DFT results

PET-MAD-S 1.6+D3(BJ) (machine-learned potential) predicts that a neutral vacancy on the In sublattice (site 1 of 4) in In4GaAlSb6 [P3m1, No. 156] (relative to the pure elements, supercell of 36 atoms) has a ΔE_f of 2.70 eV. PET-OMat-S (machine-learned potential) gives a neutral Mg vacancy (site 2 of 3) in Mg9LaY2 [C2/m] (36-atom cell, from the pure elements) a ΔE_f of 0.77 eV. DFT-r2SCAN gives a neutral Sb self-interstitial in In2PSb [Pm, No. 6] (relative to the pure elements, supercell of 24 atoms) a ΔE_f of 2.81 eV. DFT-HSE06 predicts that a neutral vacancy on the Se sublattice (site 1 of 4) in NbWMo2Se8 [Imm2, No. 44] (relative to the pure elements, supercell of 24 atoms) (remark: doubtful: it includes the strain energy of another functional's geometry) has a ΔE_f of 2.47 eV. r²SCAN+rVV10 predicts that the neutral C interstitial in PdNi3Ga3Al [R3, No. 146] (relative to the pure elements, supercell of 32 atoms) has a ΔE_f of 2.94 eV. DFT-r2SCAN gives a neutral vacancy on the Cu sublattice in Ti4CuAg [P4/mmm, No. 123] (Cu-rich regime) a ΔE_f of 1.27 eV. DFT-r2SCAN gives a neutral vacancy on the P sublattice in CuAu-ordered Ga2AsP (P-rich regime) a ΔE_f of 3.95 eV. DFT (LDA) gives a neutral vacancy on the S sublattice (site 2 of 3) in a sheet of ZnPS3 (relative to the pure elements, supercell of 30 atoms) (remark: doubtful: it includes the strain energy of another functional's geometry) a ΔE_f of 1.76 eV. DFT-r2SCAN predicts that a neutral vacancy on the N sublattice in Sr2BN2F [Pnma, No. 62] (N-rich growth conditions, 4c site at fractional coordinates (0.32, 0.25, 0.73)) has a ΔE_f of 3.97 eV. DFT-PBEsol gives a neutral C interstitial in CuIn4 [C2/m] (30-atom cell, In-rich) a ΔE_f of 3.03 eV. DFT-HSE06 gives a neutral vacancy on the Al sublattice in BaCaCuAl [R3m, No. 160] (relative to the pure elements, supercell of 28 atoms) (remark: doubtful: it includes the strain energy of another functional's geometry) a ΔE_f of 0.91 eV. DFT-r2SCAN predicts that a neutral vacancy on the Co sublattice in B2 HfCo (Co-rich regime) has a ΔE_f of 1.95 eV. DFT-PBEsol gives a neutral Hg-on-Pb antisite in PbHgZn2Te4 [Pmm2, No. 25] (relative to the pure elements, supercell of 32 atoms) a ΔE_f of -0.24 eV. DFT-r2SCAN gives a neutral vacancy on the Ge sublattice in Ti2GeSi3 [Pmmn, No. 59] (Ge-rich regime) (remark: ends as Si on Ge's site beside a vacancy of Si) a ΔE_f of 0.33 eV. PET-OMat-S (machine-learned potential) predicts that a neutral Zr-on-Mg antisite (next to 5 Au, 4 Mg and 4 Zr) in Mg3ZrAu2 [Pmc21] (24-atom cell, from the pure elements) has a ΔE_f of 0.43 eV. DFT-HSE06 gives a neutral vacancy on the Ga sublattice (next to 1 In, 1 P and 2 Sb) in In3Ga3P4Sb2 [P1, No. 1] (relative to the pure elements, supercell of 36 atoms) (remark: doubtful: it includes the strain energy of another functional's geometry) a ΔE_f of 2.65 eV. DFT (LDA) gives a neutral Mg-on-Al antisite in CaMgAl4 [F-43m, No. 216] (relative to the pure elements, supercell of 48 atoms) (remark: doubtful: it includes the strain energy of another functional's geometry) a ΔE_f of 0.15 eV. DFT-HSE06 predicts that a neutral Pb vacancy (site 1 of 2) in Pb4SnS5 [C2/m] (30-atom cell, from the pure elements) (remark: doubtful: it includes the strain energy of another functional's geometry) has a ΔE_f of 1.46 eV. LAK predicts that a neutral Cl self-interstitial in RbMgBiCl6 [P312, No. 149] (relative to the pure elements, supercell of 27 atoms) (remark: doubtful: it includes the strain energy of another functional's geometry) has a ΔE_f of 0.97 eV. DFT-PBEsol predicts that a neutral vacancy on the Se sublattice (site 2 of 3) in Sn2Ge3S2Se3 [Cm, No. 8] (relative to the pure elements, supercell of 30 atoms) has a ΔE_f of 2.29 eV. r²SCAN+rVV10 predicts that a neutral vacancy on the Se sublattice in Zn2TeSe [P-4m2, No. 115] (Se-rich regime) has a ΔE_f of 3.79 eV. optB88-vdW predicts that a neutral vacancy on the S sublattice (site 1 of 8) in a sheet of PtSnNb2S8 (relative to the pure elements, supercell of 36 atoms) (remark: doubtful: it includes the strain energy of another functional's geometry) has a ΔE_f of 1.97 eV. r²SCAN+rVV10 gives a neutral Si vacancy in La5Si2P2 [Cmce] (Si-rich) a ΔE_f of 2.75 eV. DFT-r2SCAN gives a neutral O vacancy (site 1 of 4) in LiGaAs2O7 [C2] (33-atom cell, from the pure elements) a ΔE_f of 2.75 eV. DFT-r2SCAN gives a neutral vacancy on the Rh sublattice in RuRhPt6 [P4/mmm, No. 123] (relative to the pure elements, supercell of 32 atoms) a ΔE_f of 0.67 eV. DFT-r2SCAN gives a neutral S-on-Hg antisite (site 2 of 2) in CdHg3S2Te2 [Amm2, No. 38] (relative to the pure elements, supercell of 32 atoms) a ΔE_f of 1.61 eV. r²SCAN+SOC predicts that a neutral S vacancy (site 3 of 3) in Y8S7 [I4/mmm] (30-atom cell, S-rich) (remark: doubtful: it includes the strain energy of another functional's geometry) has a ΔE_f of 4.53 eV. vdW-DF-C09 gives a neutral Mg self-interstitial in MgCu2SiS2Se2 [C2, No. 5] (relative to the pure elements, supercell of 32 atoms) (remark: doubtful: it includes the strain energy of another functional's geometry) a ΔE_f of 0.67 eV. DFT (LDA) predicts that a neutral vacancy on the Nb sublattice in Nb2CP [P63/mmc, No. 194] (relative to the pure elements, supercell of 32 atoms) (remark: doubtful: it includes the strain energy of another functional's geometry) has a ΔE_f of 4.40 eV. DFT (LDA) predicts that a neutral Te-on-Pt antisite (next to 2 S and 4 Te) in Pt4S2Se3Te3 [P1] (24-atom cell, from the pure elements) (remark: doubtful: it includes the strain energy of another functional's geometry) has a ΔE_f of 1.25 eV. r²SCAN+rVV10 predicts that a neutral vacancy on the Sr sublattice in Sr8Sb5I [I-4, No. 82] (Sr-rich regime) has a ΔE_f of 3.42 eV. DFT-PBEsol predicts that a neutral vacancy on the P sublattice (site 1 of 2) in In2NP [P3m1, No. 156] (relative to the pure elements, supercell of 32 atoms) has a ΔE_f of 0.94 eV.